TaNb3O10 (tantalum niobium oxide) in Pm, #6 was studied in PBEsol, where its conventional cell volume equals 241.7 Å³, its number of atoms in the cell equals 14 and its volume per atom equals 17.27 Å³.